First-principles data

| crystal | space group | system | method | remark | result |
|---|---|---|---|---|---|
| olivine Mn2GeO4 | - | - | r²SCAN+U | - | rms displacement along one axis at 0 K (Mn) 0.045 Å; rms displacement along one axis at 0 K (Ge) 0.036 Å; rms displacement along one axis at 0 K (O) 0.057 Å |
| amorphous As50S50 | - | - | r²SCAN with HSE06's shift | a learned potential made the glass; this method failed a lab check: Tauc gap, between like materials | calculated Tauc gap 1.783 eV |
| monoclinic CaZnAs | C2/m | - | r2SCAN | - | mean Bader basin volume (Ca) 14.6 Å³; mean Bader basin volume (Zn) 18.6 Å³; mean Bader basin volume (As) 34.8 Å³ |
| tetragonal V5Si3 | - | - | HSE06 | - | density of states within about 0.4 eV of the Fermi level 0.477 states/eV per atom |
| triclinic Au3ScO6 | P-1 | electron transport | HSE06 + spin-orbit coupling | - | Seebeck coefficient at 300 K (doping 1e+18 per cm³) -703 μV/K; Seebeck coefficient at 300 K (doping 1e+19 per cm³) -504 μV/K; Seebeck coefficient at 300 K (doping 1e+20 per cm³) -308 μV/K; Seebeck coefficient at 300 K (doping 1e+21 per cm³) -122 μV/K |
| orthorhombic Ag5Au6Al | Cmmm | - | r2SCAN | - | permittivity at 633 nm (ε1) -15; permittivity at 633 nm (ε2) 4.4 |
| orthorhombic SrCdGe | Pnma | (001) face, Sr-terminated, with Ge beneath | r2SCAN | - | work function 2.25 eV |
| tetragonal ordered Sr0.5Ca0.5MoO4 | I-4m2 | - | r2SCAN | - | electron Frohlich coupling 3.75; electron polaron binding 196 meV; electron polaron mass 2.9 m_e; hole Frohlich coupling 10.8; mean longitudinal polar phonon 49 meV |
| tetragonal Cs2SrH4 | I4/mmm | - | HSE06 | - | calculated band gap 3.86 eV |
| rhombohedral TmCo12B6 | R-3m | - | r2SCAN | - | plasma frequency 2.81 eV; rms Fermi velocity 2.20 ×10⁵ m/s; resistivity times mean free path 16.4 ×10⁻¹⁶ Ω m²; lowest plasma frequency 2.52 eV; highest plasma frequency 2.94 eV; resistivity times mean free path along best axis 16.3 ×10⁻¹⁶ Ω m² |
| rhombohedral Ag4TaSb3O12 | R3m | - | r2SCAN | - | density 7.06 g/cm³; energy above competing phases 8 meV/atom; cohesive energy 4.47 eV/atom |
| monoclinic MgPd6Au2 | C2/m | - | r2SCAN | - | plasma frequency 3.63 eV; rms Fermi velocity 3.11 ×10⁵ m/s; resistivity times mean free path 14.5 ×10⁻¹⁶ Ω m²; lowest plasma frequency 3.22 eV; highest plasma frequency 3.91 eV; resistivity times mean free path along best axis 11.0 ×10⁻¹⁶ Ω m² |
| amorphous O-In (40 at.% In, balance O) | - | Vac_In defect | HSE06 | this method missed its lab check; a learned potential made the glass; often inside a band | standard deviation over sites of the vertical level above valence band (charge -2 to -3) 0.21 eV |
| amorphous Se0.441Ge0.37Te0.189 | - | - | a learned potential | - | density 4.549 g/cm³; number density 31.925 atoms/nm³; mean coordination 2.756 |
| orthorhombic Cu2SiSe3 | Imm2 | - | r2SCAN | - | bulk over shear modulus 2.37; longitudinal sound speed 4.63 km/s; transverse sound speed 2.40 km/s; mean sound speed 2.69 km/s; Debye temperature 292 K; minimum lattice thermal conductivity 0.70 W/(m K) |
| ZrNiAl-type ScRuSi | - | - | r2SCAN | - | shear modulus 109 GPa; Young's modulus 269 GPa; Poisson ratio 0.24; density 6.28 g/cm³; hydrostatic bulk modulus 168 GPa; universal anisotropy index 0.21 |
| monoclinic Co2V2O7 | P21/c | neutral Va_Co defect, 4e (0.31, 0.11, 0.18), Co-rich environment | r²SCAN+U | - | change of net moment 3 μB |
| cubic SrLa2O4 | Fd-3m | F_O defect, growth conditions giving the lowest defect formation energy | r²SCAN with HSE06 band edges | further charges may be stable | formation energy with Fermi level at valence band top (charge +1) -3.82 eV; formation energy with Fermi level at valence band top (charge -1) 5.92 eV |
| Ga3Al3N2P4 | Pm | neutral Al vacancy (site 1 of 3), 24-atom cell | PBEsol | doubtful: the moment doesn't fit the electron count, so bands are partly filled on this k-mesh | net spin moment of the cell 0.624 μB; largest spin moment on one atom 0.095 μB |
| monoclinic Sr2PtRuO6 | C2/m | temperature: 600 K | r2SCAN | - | cubic forces at classical thermal displacements percent of harmonic 24; four phonon percent of heat carrying phonons scattering 15; tunnelling percent of conductivity 13 |
| Na3Li2InO4 | C2 | - | r2SCAN | - | mean electron effective mass 0.42 m_e |
| monoclinic Ti2GaSi | P21/m | - | r2SCAN | - | field gradient Vzz (Ga) -2.08 ×10²¹ V/m²; field gradient's asymmetry (Ga) 0.97; quadrupole coupling size (Ga) 8.59 MHz; highest NQR line (Ga) 4.93 MHz; field gradient Vzz (Si) -1.09 ×10²¹ V/m²; field gradient's asymmetry (Si) 0.56 |
| monoclinic Sr6BiSb2As | P21/c | Mössbauer hyperfine parameters of 121Sb | r²SCAN+rVV10 | - | isomer shift against InSb (Sb) 1.08 mm/s; quadrupole coupling (Sb) 2.69 mm/s; field gradient Vzz (Sb) -6.14 ×10²¹ V/m²; field gradient's asymmetry (Sb) 0.56 |
| orthorhombic CsK2InP2 | Ibam | - | r²SCAN+rVV10 | - | hole mass (along a) 1.8 m_e; hole mass (along c) 2.5 m_e; hole mass (along b) 4.1 m_e |